DFT results

DFT-r2SCAN predicts that a Be-for-Al substitution in aluminum nitride has a (0/1-) thermodynamic transition level above the valence band edge of 0.52 eV. r2SCAN+U predicts that MgMn<sub>2</sub>WO<sub>6</sub> (P2<sub>1</sub>/c, monoclinic) (evaluated at temperature T = 300 K) has a median mean free path of heat carriers of 12 nm, a v<sub>median</sub> of heat-carrying phonons of 2.7 km/s and a τ<sub>median</sub> of heat-conducting phonons of 5.2 ps. DFT-HSE06 predicts that C9H11FN2O3 (P-1) has a computed E<sub>gap</sub> of 4.1 eV. MACE-MPA-0 (machine-learned potential) predicts that BaMnGa<sub>2</sub>Ge (P4/mmm, tetragonal) (under biaxial strain of +2.4% in the (100) plane) (remark: without LO-TO splitting) has a highest optical phonon frequency at Γ of 258 cm⁻¹. DFT-r2SCAN gives Sn<sub>5</sub>Sb (P6/mmm, hexagonal) a ħω_p (intraband, unscreened) of 9.07 eV, a smallest eigenvalue of the unscreened plasma frequency tensor of 8.26 eV, a ħω of the lowest plasmon of 13.73 eV, a localised surface plasmon Q factor (−ε<sub>1</sub>/ε<sub>2</sub>) for 633 nm light of 0.93, a solar absorptivity of the opaque material of 14 % and a visible light transmittance of a 10 nm film of 11 %. DFT (LDA) gives KInO<sub>2</sub> (P6<sub>3</sub>/mmc, hexagonal) a lowest zone-centre optic mode frequency (negative when imaginary) of 56.74 cm⁻¹, a mean high-frequency relative permittivity of 3.940, a zero-frequency electronic refractive index (directional average) of 1.985 and a n<sub>e</sub> − n<sub>o</sub> of -0.170. r2SCAN+rVV10 predicts that the Ru<sub>4</sub>ZnAl<sub>2</sub>Sn(211) surface (P4/mmm, tetragonal) has a surface energy of 2.5 J m⁻². DFT-r2SCAN predicts that RuSi<sub>4</sub>P<sub>4</sub> (P1, triclinic) (evaluated at temperature T = 600 K) has a lattice contribution to the thermal conductivity parallel to a of 19 W/(m K), a lattice thermal conductivity along the b axis of 19 W/(m K) and a lattice part of the thermal conductivity along c of 18 W/(m K). DFT-r2SCAN predicts that Sc<sub>2</sub>NbRh<sub>5</sub> (Pbam, orthorhombic) has a lightness (L*) of 79, a color coordinate a* of 0.00, a CIELAB b* of 4 and a chroma C* of 4. DFT-r2SCAN predicts that V<sub>6</sub>GaSn (Pm-3, cubic) has a Fermi-level DOS projected onto V 3d orbitals (per eV per V atom) of 0.93, a Fermi-level DOS projected onto Ga 4s orbitals (per eV per Ga atom) of 0.020, a Fermi-level DOS projected onto Ga 4p orbitals (per eV per Ga atom) of 0.27, a Fermi-level DOS projected onto Sn 5s orbitals (per eV per Sn atom) of 0.022 and a Fermi-level DOS projected onto Sn 5p orbitals (per eV per Sn atom) of 0.18. DFT-PBEsol gives MgCdMn<sub>4</sub>Te<sub>6</sub> (P3m1, trigonal) (remark: not the ground state) a lowest zone-centre optic mode frequency (negative when imaginary) of 18.26 cm⁻¹. optB86b-vdW predicts that B<sub>2</sub>NP (P-4m2, tetragonal) (at a pressure of 8 GPa) has a lowest zone-centre optic mode frequency (negative when imaginary) of 408.0 cm⁻¹. DFT-r2SCAN gives ZnGa<sub>2</sub>Se<sub>2</sub>S<sub>2</sub> (P-42m, tetragonal) (2:2 superlattice) a volume per atom of 22 A^3/atom. DFT-HSE06 predicts that a complex of a S-for-O substitution and a Ga vacancy in β-gallium oxide (remark: S_O–v_Ga can rearrange into a lower defect) has a net spin moment at charge 0 of 1 μB, a net spin moment at charge -1 of 0 μB and a net spin moment at charge -3 of 0 μB. r2SCAN+rVV10 predicts that a bilayer with ZrS<sub>2</sub> on top of W<sub>0.75</sub>Mo<sub>0.25</sub>S<sub>2</sub> has an E<sub>bind</sub> of 15.9 meV/Å², a separation between the two sheets of 3.31 Å and an interface dipole potential step of 0.0702 eV. r2SCAN+rVV10 predicts that Sr8As5S (I-4) has an elastic constant C<sub>16</sub> of -2.6 GPa.